ordered ZnS$_{0.5}$Se$_{0.5}$ [P3m1, #156] | PET-MAD-S 1.6 (machine-learned potential) | conventional cell volume 169.3 Å³ | number of atoms in the cell 8 | volume per atom 21.16 Å³
Ti$_2$Bi$_5$S$_{12}$ [C2/m, #12] | PBEsol | conventional cell volume 892.3 Å³ | number of atoms in the cell 38
AlPOSe$_3$ [P1, #1] | MACE-MPA-0+D3(BJ) (machine-learned potential) | conventional cell volume 139.2 Å³ | number of atoms in the cell 6
Ir3Pd [Pmmn] | PBEsol | conventional cell volume 113.6 Å³ | number of formula units Z 2
TiVAl$_2$ [I4/mmm, #139] | r2SCAN | conventional cell volume (8 atoms) 122.4 Å³
CdInCl$_3$ [Pnma, #62] | r2SCAN+rVV10 | conventional cell volume 514.4 Å³ | number of atoms in the cell 20 | volume per atom 25.72 Å³
Na2ZrF6 [P-31m] | PBEsol | conventional cell volume 126.2 Å³ | number of formula units Z 1
ordered Zr$_{0.25}$Ti$_{0.75}$Mn$_2$ [P3m1, #156] | PBEsol | conventional cell volume 150.8 Å³ | number of atoms in the cell 12